crystal; symmetry; method; result
orthorhombic Ag2In4BiSbTe4; C222; BEEF-vdW; "volume of the conventional unit cell 895.8 Å³; number of formula units Z 2"
orthorhombic YMn2Co; Cmcm; DFT (r2SCAN); "volume of the conventional unit cell (Z = 4) 282.4 Å³; volume per atom 17.65 Å³"
HgZn3Se3Te; P3m1; r²SCAN+rVV10; "volume of the conventional unit cell 202.1 Å³; number of formula units Z 1; volume per atom 25.26 Å³"
rhombohedral TaSiC2; R3m; AM05; "volume of the conventional unit cell (hexagonal axes) 145.5 Å³; number of atoms in the cell 12; volume per atom 12.12 Å³"
cubic Li2NiH6; Fm-3m; DFT (r2SCAN); "volume of the conventional unit cell (Z = 4) 258.5 Å³; volume per atom 7.180 Å³"
orthorhombic Ba4In3Ge; Pmm2; DFT (r2SCAN); volume of the conventional unit cell (8 atoms) 317.1 Å³
orthorhombic ZnAgAsO4; Cmcm; MACE-MPA-0+D3(BJ) (machine-learned potential); volume of the conventional unit cell (Z = 4) 349.4 Å³
rhombohedral ordered Cd0.75Hg0.25Te; R3m; Stillinger-Weber (force field); volume of the conventional unit cell (hexagonal axes, 24 atoms) 813.9 Å³
trigonal Ti3Ru4Ni2Al3; P3m1; PET-OMat-S (machine-learned potential); volume of the conventional unit cell (Z = 1) 163.8 Å³
orthorhombic MnFe2Pb3; Cmmm; HSE03; volume of the conventional unit cell (Z = 2) 269.1 Å³
orthorhombic Al2TiN3; Cmmm; DFT (r2SCAN); "volume of the conventional unit cell 210.6 Å³; number of formula units Z 4; volume per atom 8.775 Å³"
Pb2HgTe3; Immm; DFT (PBEsol); "volume of the conventional unit cell 375.2 Å³; number of atoms in the cell 12"
monoclinic Mn3In2I8; C2/m; r²SCAN+U+rVV10; "volume of the conventional unit cell 988.5 Å³; number of atoms in the cell 26; volume per atom 38.02 Å³"
trigonal In3AlN3P; P3m1; HISS; "volume of the conventional unit cell 129.2 Å³; number of atoms in the cell 8; volume per atom 16.15 Å³"
tetragonal ordered Mg0.5Cd0.5S; P4/mmm; r²SCAN+D4; volume of the conventional unit cell (4 atoms) 75.74 Å³
GeTe; P63mc; rVV10; volume of the conventional unit cell (4 atoms) 142.9 Å³
V3Ni5B2; P4/mbm; DFT (PBE); "volume of the conventional unit cell 210.6 Å³; number of formula units Z 2; volume per atom 10.53 Å³"
monoclinic BaAu2SnS2Se2; C2; DFT (r2SCAN); "volume of the conventional unit cell 452.9 Å³; number of atoms in the cell 16; volume per atom 28.31 Å³"
monoclinic Si2Ge3C; Cm; vdW-DF3-opt2; "volume of the conventional unit cell 210.1 Å³; number of atoms in the cell 12"
monoclinic Nb2Se3; P2_1/m; DFT (PBE); volume of the conventional unit cell (10 atoms) 206.0 Å³
tetragonal PF4I; P4/nmm; DFT (PBE); "volume of the conventional unit cell 268.3 Å³; number of formula units Z 2"
trigonal Fe3CoPtNi; P3m1; PET-OMat-S (machine-learned potential); volume of the conventional unit cell (6 atoms) 73.39 Å³
hexagonal CeNi2Al3; P6/mmm; DFT (PBEsol); volume of the conventional unit cell (6 atoms) 94.82 Å³
orthorhombic BaSrTa2O6; Amm2; PET-OMat-S (machine-learned potential); "volume of the conventional unit cell (20 atoms) 274.4 Å³; volume per atom 13.72 Å³"